Computed values

orthorhombic BaInSi₂Y₃ (Pmmm, No. 47)
functional: r2SCAN
remark: the magnetic order is undecided
largest atomic moment: 0.17 μB
magnetisation: 0.00 T
size of the spin polarisation at Fermi level: 0.00 %
lead of parallel spins over the best other order: -20 meV per magnetic atom

rhombohedral Cu₂Hg₂O₅Sn (R3̄m, No. 166)
functional: r²SCAN+rVV10
largest atomic moment: 0.75 μB
magnetisation: 0.00 T
size of the spin polarisation at Fermi level: 0.00 %
lead of parallel spins over the best other order: -24 meV per magnetic atom

monoclinic FeNb₂O₇ (C2/c, No. 15)
functional: r²SCAN+U+rVV10
remark: the magnetic order is undecided
largest atomic moment: 3.30 μB
magnetisation: 0.41 T
lead of parallel spins over the best other order: 0.0 meV per magnetic atom

monoclinic Al₂S₄Ti (C2, No. 5)
functional: r²SCAN+rVV10
largest atomic moment: 0.89 μB
magnetisation: 0.00 T
size of the spin polarisation at Fermi level: 0.00 %

hexagonal Fe₆HfSc (P6̄m2, No. 187)
functional: r2SCAN
largest atomic moment: 2.66 μB
magnetisation: 1.26 T
size of the spin polarisation at Fermi level: 26 %
lead of parallel spins over the best other order: 75 meV per magnetic atom

orthorhombic CGdMo₂Si (Cmcm, No. 63)
functional: r2SCAN
largest atomic moment: 7.00 μB
magnetisation: 0.00 T
size of the spin polarisation at Fermi level: 0.00 %
lead of parallel spins over the best other order: -6 meV per magnetic atom

tetragonal Al₄Co₂Mn (I4/mmm, No. 139)
functional: r2SCAN
largest atomic moment: 3.01 μB
magnetisation: 0.17 T
size of the spin polarisation at Fermi level: 34 %
lead of parallel spins over the best other order: 10 meV per magnetic atom

triclinic Cd₇Hg₈S₈Te₈Ti (P1, No. 1)
functional: r²SCAN+rVV10
remark: the magnetic order is undecided
largest atomic moment: 1.36 μB
magnetisation: 0.02 T
lead of parallel spins over the best other order: 1 meV per magnetic atom

CuMn2O3 (Cm)
functional: HSE06
largest atomic moment: 3.90 μB
magnetisation: 0.00 T
lead of parallel spins over the best other order: -113 meV per magnetic atom

TmCrGe (Amm2)
functional: r2SCAN
remark: 4f moments left out
largest atomic moment: 3.52 μB
magnetisation: 0.00 T
size of the spin polarisation at Fermi level: 0.00 %
lead of parallel spins over the best other order: -326 meV per magnetic atom

triclinic Ca₃Ni₂O₂₁P₆V (P1̄, No. 2)
functional: r²SCAN+U
remark: the magnetic order is undecided
largest atomic moment: 2.29 μB
magnetisation: 0.03 T
lead of parallel spins over the best other order: -2 meV per magnetic atom

Fe3Ni (R-3m)
functional: r2SCAN
largest atomic moment: 2.86 μB
magnetisation: 2.30 T
size of the spin polarisation at Fermi level: 49 %
lead of parallel spins over the best other order: 161 meV per magnetic atom

monoclinic B₂O₆ScTi (P2/c, No. 13)
functional: HSE06
remark: the magnetic order is undecided
largest atomic moment: 0.74 μB
magnetisation: 0.12 T
lead of parallel spins over the best other order: 0.0 meV per magnetic atom

MgNi2W3O12 (P2/c)
functional: r²SCAN+U
largest atomic moment: 1.71 μB
magnetisation: 0.00 T
lead of parallel spins over the best other order: -4 meV per magnetic atom

orthorhombic Mn₄Si₂Tm (Cmmm, No. 65)
functional: r2SCAN
remark: 4f moments left out
largest atomic moment: 3.39 μB
magnetisation: 0.00 T
size of the spin polarisation at Fermi level: 0.00 %

NiPtCr2O6 (R3)
functional: r²SCAN+U
remark: the magnetic order is undecided
largest atomic moment: 2.39 μB
magnetisation: 0.23 T
lead of parallel spins over the best other order: -24 meV per magnetic atom